First-principles data

orthorhombic FeSnPb in Ima2, (110)-layered antiferromagnetic order; BLYP (remark: doubtful: it includes the strain energy of another functional's geometry); relative energy vs. the run started from ferromagnetic order 130.0 meV per Fe atom
orthorhombic Hf₄Fe₃Pt in Pmmm, spin-paired calculation; AM05 (remark: doubtful: it includes the strain energy of another functional's geometry); relative energy vs. the run started from ferromagnetic order -3.39 meV per Fe atom
trigonal Cs₂FeF₆ in P3̄m1, (0001)-layered antiferromagnetic order; r2SCAN (remark: doubtful: it includes the strain energy of another functional's geometry); relative energy vs. the run started from ferromagnetic order 68.69 meV per Fe atom